{"compound": "Ag2 Ba1 S2", "space_group": "P-3m1, trigonal", "system": "element: Ag", "method": "PBEsol, harmonic", "Ag RMS thermal displacement per Cartesian direction at 298 K from PBEsol [Å]": 0.144}